Computed values

Cs2SeI4 (I4/mmm), +2.4% (001) biaxial strain | r2SCAN+D3(BJ) | volume 52 Å3/atom
SrAu3In6 (P2_1/m) | r2SCAN | volume 24 Å3/atom